DFT results

With r²SCAN+U, we obtain for K4CeHo3O8 in R-3m an in-plane (ab) electron effective mass of 0.81 m_0 and an electron effective mass along c of 0.64 m_0.
With r²SCAN, we obtain for AgGeS3Sc in Pnma an electron effective mass along the b axis of 0.34 m_0, an electron effective mass along c of 0.51 m_0 and an effective mass of electrons along the crystallographic a axis of 1.2 m_0.